{"formula": "CdO (cadmium oxide)", "sg": "P4₂/mmc", "xc": "PET-OMat-S (machine-learned potential)", "unit-cell volume [Å³]": 67.12, "number of atoms in the cell": 4}
{"formula": "In₂OsTi", "sg": "F4̄3m", "xc": "r²SCAN", "cell volume V (Z = 4) [Å³]": 281.2}
{"formula": "Hf3ZrMn8", "sg": "P3m1", "xc": "SevenNet-0 (machine-learned potential)", "volume of the conventional unit cell [Å³]": 170.6, "number of formula units Z": 1}
{"formula": "Al₃YC₃", "sg": "P6₃/mmc", "xc": "r2SCAN+rVV10", "unit cell volume [Å³]": 174.4, "number of formula units Z": 2, "volume per atom [Å³]": 12.46}
{"formula": "Zr2CoNi", "sg": "P21/m", "xc": "r²SCAN", "conventional cell volume (Z = 2) [Å³]": 130.0}
{"formula": "Sn₂TiHfO₈", "sg": "I4̄2m", "xc": "GGA-PBEsol", "cell volume V (24 atoms) [Å³]": 262.5}
{"formula": "NbAlC₂", "sg": "P6̄", "xc": "r²SCAN", "unit cell volume (12 atoms) [Å³]": 139.5}
{"formula": "VBO4", "sg": "P21/c", "xc": "r²SCAN", "unit cell volume (Z = 4) [Å³]": 348.5}
{"formula": "Ti₆TeSe₃", "sg": "Amm2", "xc": "rVV10", "unit-cell volume [Å³]": 403.9, "number of formula units Z": 2}
{"formula": "3R-cuprous aluminate", "xc": "GGA-PBEsol", "unit cell volume (hexagonal axes, Z = 3) [Å³]": 119.1}
{"formula": "W₂ZnMgO₈", "sg": "P2", "xc": "GGA-PBEsol", "cell volume (12 atoms) [Å³]": 131.6}
{"formula": "MgCd5S6", "sg": "C222", "xc": "GGA-PBEsol", "unit cell volume [Å³]": 585.5, "number of atoms in the cell": 24}
{"formula": "Ga3AlAsSb3", "sg": "P3m1", "xc": "GGA-PBE", "volume of the unit cell [Å³]": 228.3, "number of atoms in the cell": 8}
{"formula": "WHfLi₂O₆", "sg": "P4/m", "xc": "GGA-PBEsol", "unit cell volume [Å³]": 114.7, "number of atoms in the cell": 10}
{"formula": "ReN₂H₈O₃", "sg": "P1", "xc": "r2SCAN+rVV10", "unit cell volume [Å³]": 193.5, "number of atoms in the cell": 28}
{"formula": "Au₄AgBa₂Sb₃", "sg": "P4̄m2", "xc": "r2SCAN+rVV10", "cell volume (10 atoms) [Å³]": 255.5}
{"formula": "AlCuF₆", "sg": "R3̄", "xc": "r2SCAN+rVV10", "conventional cell volume (hexagonal axes, Z = 3) [Å³]": 248.4}
{"formula": "spinel zirconium(IV) nitride", "xc": "PET-OMAD-S (machine-learned potential)", "cell volume (56 atoms) [Å³]": 746.5}
{"formula": "TaLuN₂", "sg": "Fm3̄m", "xc": "r²SCAN", "unit cell volume (16 atoms) [Å³]": 178.6, "volume per atom [Å³]": 11.16}
{"formula": "BiSc₄Te₄", "sg": "C2/m", "xc": "GGA-PBEsol", "cell volume V (Z = 2) [Å³]": 486.8}
{"formula": "Cr₂MnMo₆W₃", "sg": "Imm2", "xc": "MACE-MPA-0 (machine-learned potential)", "unit cell volume [Å³]": 355.4, "number of formula units Z": 2, "volume per atom [Å³]": 14.81}
{"formula": "Sb₄N₃F₃", "sg": "C2/m", "xc": "GGA-PBEsol", "volume of the conventional unit cell [Å³]": 302.7, "number of atoms in the cell": 20}
{"formula": "MgCd3S2Se2", "sg": "R3m", "xc": "PET-MAD-S 1.6 (machine-learned potential)", "unit cell volume (hexagonal axes, 24 atoms) [Å³]": 502.6}
{"formula": "PaTh₂Ce₃N₆", "sg": "C2/m", "xc": "r²SCAN", "unit cell volume [Å³]": 400.3, "number of atoms in the cell": 24}
{"formula": "CsIO3", "sg": "R3m", "xc": "r²SCAN", "unit-cell volume (hexagonal axes, Z = 3) [Å³]": 309.1}
{"formula": "AlGa₂FeO₆", "sg": "P6̄m2", "xc": "r2SCAN+U", "unit cell volume [Å³]": 100.1, "number of atoms in the cell": 10}
{"formula": "LiMgBO3", "sg": "P-1", "xc": "MACE-MPA-0+D3(BJ) (machine-learned potential)", "volume of the conventional unit cell [Å³]": 115.5, "number of atoms in the cell": 12, "volume per atom [Å³]": 9.623}
{"formula": "Zr₂InSbTe₂", "sg": "P4̄m2", "xc": "r²SCAN", "volume of the unit cell [Å³]": 147.2, "number of atoms in the cell": 6, "volume per atom [Å³]": 24.54}
{"formula": "PtCoFe", "sg": "P3m1", "xc": "EAM (force field)", "cell volume V (3 atoms) [Å³]": 36.89, "volume per atom [Å³]": 12.30}
{"formula": "Al₄Zn₄Mg₄Ag₃LiO₁₆", "sg": "C2/m", "xc": "r²SCAN", "conventional cell volume [Å³]": 659.8, "number of atoms in the cell": 64}
{"formula": "TaTl₃S₄", "sg": "I4̄3m", "xc": "revTPSS", "unit cell volume [Å³]": 453.6, "number of atoms in the cell": 16, "volume per atom [Å³]": 28.35}
{"formula": "InRhNbLi", "sg": "F4̄3m", "xc": "WC", "volume of the conventional unit cell (Z = 4) [Å³]": 248.8}